r2SCAN+rVV10 gives P4/mbm Nb3Si2(100) on I-42d CdGeAs2(110) a d_min (film–substrate) of 2.42 angstrom and an interface dipole potential step ΔV of -1.41 eV.